DFT results

Crystal & Symmetry & Functional & Remark & Result \\
\hline
rock-salt YSb & Fm-3m & AM05 & - & volume of the unit cell (Z = 4) 229.6 Å³; volume per atom 28.70 Å³ \\
MnCoB$_{2}$ & Amm2, orthorhombic & r²SCAN & - & unit-cell volume 66.00 Å³; number of atoms in the cell 8 \\
Mg$_{3}$ZnO$_{4}$ & P$\bar{6}$m2, hexagonal & SevenNet-l3i5 (machine-learned potential) & - & volume of the unit cell 91.93 Å³; number of atoms in the cell 8 \\
CsCaAs & P4/nmm, tetragonal & r²SCAN & - & unit cell volume (6 atoms) 223.6 Å³; volume per atom 37.26 Å³ \\
VTe3 & Cmcm & r2SCAN+rVV10 & - & cell volume V 403.5 Å³; number of atoms in the cell 16 \\
CuAl2O4 & Fd-3m & r²SCAN & - & volume of the unit cell (Z = 8) 527.5 Å³ \\
CaCuO$_{2}$ & P4/mmm, tetragonal & SevenNet-0 (machine-learned potential) & - & cell volume V (4 atoms) 48.02 Å³ \\
Mg2CrMoO8 & Amm2 & LDA+U & - & unit cell volume (24 atoms) 290.6 Å³; volume per atom 12.11 Å³ \\
NiCoAl4 & P3m1 & GGA-PBEsol & - & cell volume (Z = 1) 80.46 Å³; volume per atom 13.41 Å³ \\
Mg2SnSSe2 & I4mm & PET-OMat-S (machine-learned potential) & - & volume of the conventional unit cell 273.1 Å³; number of atoms in the cell 12 \\
Cu$_{4}$HfZrSe$_{6}$ & Pm, monoclinic & PET-OMat-S+D3(BJ) (machine-learned potential) & - & unit cell volume 244.3 Å³; number of atoms in the cell 12; volume per atom 20.36 Å³ \\
AgNCO & Cmcm & rVV10 & doubtful: it relaxed to a cell whose proportions differ from the given one's by over 8% & volume of the conventional unit cell (16 atoms) 244.9 Å³ \\
VPd5Zn4 & P4/mmm & r²SCAN & - & conventional cell volume (10 atoms) 140.7 Å³; volume per atom 14.07 Å³ \\
W$_{2}$MoReS$_{8}$ & Pmm2, orthorhombic & PBE+D3(BJ) & - & volume of the conventional unit cell 207.5 Å³; number of formula units Z 1 \\
Cu2WS2Se2 & Cmm2 & PBE+D3(BJ) & - & cell volume V (14 atoms) 309.6 Å³ \\
DyReB$_{4}$ & Pbam, orthorhombic & r²SCAN & - & unit cell volume (24 atoms) 247.7 Å³; volume per atom 10.32 Å³ \\
PS$_{2}$ & C2, monoclinic & vdW-DF-cx & doubtful: it relaxed to a cell whose proportions differ from the given one's by over 8% & cell volume (24 atoms) 495.2 Å³; volume per atom 20.63 Å³ \\
KNbS$_{3}$ & Amm2, orthorhombic & r²SCAN & doubtful: it relaxed to a cell whose proportions differ from the given one's by over 8% & unit cell volume (Z = 2) 251.9 Å³ \\
Mg$_{3}$La & Pm$\bar{3}$m, cubic & HSEsol & - & cell volume 111.0 Å³; number of atoms in the cell 4 \\
Ga6SbAs5 & P3m1 & GFN1-xTB (tight binding) & - & volume of the conventional unit cell 299.0 Å³; number of atoms in the cell 12 \\
Ba$_{8}$Zn$_{7}$Tc(CO$_{3}$)$_{8}$F$_{16}$ & P$\bar{6}$, hexagonal & PBE0 & - & unit cell volume (Z = 1) 821.8 Å³ \\
α-ZrSi & Pnma, orthorhombic & revPBE+D3 & - & unit cell volume 134.9 Å³; number of formula units Z 4 \\
NaP$_{2}$SbSe$_{6}$ & C2, monoclinic & MACE-MPA-0+D3(BJ) (machine-learned potential) & - & conventional cell volume (Z = 2) 514.3 Å³ \\
TaWCo4 & P-6m2 & GGA-PBEsol & - & cell volume V (12 atoms) 142.6 Å³; volume per atom 11.88 Å³ \\
Ge5C7 & Cm & DFT-LDA & - & volume of the unit cell 255.5 Å³; number of formula units Z 2 \\
AlSnAsO4 & P42/m & r2SCAN+rVV10 & - & unit-cell volume (Z = 4) 371.8 Å³ \\
B2 CoSi & - & GGA-PBEsol & - & volume of the conventional unit cell 20.84 Å³; number of formula units Z 1 \\
Cs2KPuBr6 & Fm-3m & r2SCAN+rVV10 & - & conventional cell volume 1636 Å³; number of atoms in the cell 40 \\
TiSiC$_{2}$ & Pmc2$_{1}$, orthorhombic & r²SCAN & - & volume of the conventional unit cell (8 atoms) 91.52 Å³ \\
HfZnO$_{3}$ & R32, rhombohedral & GGA-PBE & - & cell volume (hexagonal axes, Z = 6) 360.1 Å³; volume per atom 12.00 Å³ \\
CaLiSb$_{2}$ & I4/mmm, tetragonal & PET-OMAD-S (machine-learned potential) & doubtful: it relaxed to a cell whose proportions differ from the given one's by over 8% & cell volume V 406.0 Å³; number of formula units Z 4; volume per atom 25.37 Å³ \\
Ba$_{4}$Mg$_{4}$AlGa$_{3}$ & I4mm, tetragonal & PET-OMAD-S (machine-learned potential) & - & unit cell volume (24 atoms) 718.1 Å³; volume per atom 29.92 Å³ \\